{"formula": "RbScSi", "sg": "P4/nmm, tetragonal", "xc": "DFT-r2SCAN", "total magnetic moment per formula unit [μB]": 0.00}
{"formula": "Sr2GaSbS5", "sg": "Pnma, orthorhombic", "xc": "r2SCAN+rVV10", "total spin moment [μB/formula unit]": 0.00}
{"formula": "Zn4Al4Sb3AsTe4", "sg": "Pm, monoclinic", "xc": "r2SCAN+rVV10", "net moment per formula unit [μB]": 0.00}
{"formula": "AgMg2AlSe4", "sg": "I-42m", "xc": "DFT-r2SCAN", "total magnetic moment per formula unit [μB]": 0.00}
{"formula": "Ti3MoC4", "sg": "I4/mmm, tetragonal", "xc": "DFT-r2SCAN", "magnetic moment per formula unit [μB]": 0.00}
{"formula": "LiSbO3", "sg": "R-3, rhombohedral", "xc": "DFT-r2SCAN", "net moment [μB/formula unit]": 0.00}
{"formula": "Li4TiTcO6", "sg": "C2, monoclinic", "xc": "DFT-r2SCAN", "magnetic moment per formula unit [μB]": 0.00}
{"formula": "SrGa2(SeO3)4", "sg": "P-1", "xc": "DFT-r2SCAN", "magnetic moment [μB per formula unit]": 0.00}